1. Li₄Ba₆Mg₂NF₁₇ (Cmmm), carriers: holes: HSE smallest eigenvalue of the HSE06 hole effective mass tensor 0.26 m_e, assured HSE06 hole DOS effective mass 3.07 m_e, N_v*K* for holes (HSE06) 12.7, assured hole Fermi surface complexity factor (HSE06) 8.3, HSE06 minimum direct VB1–VB2 splitting near the VBM 0.69 eV